Computed values

Calculations on Ti2AgIn (space group P4mm) (uniaxial [100] strain of +2%, laterally clamped) with LDA (remark: doubtful) yield a longest distance from Ti to its first shell of neighbours of 3.349 Å.
Calculations on C54 TiSi2 (space group Fddd) (at 2 GPa) with GGA-PBEsol yield a longest distance from Ti to its first shell of neighbours of 2.738 Å and a change in volume of -1.271 %.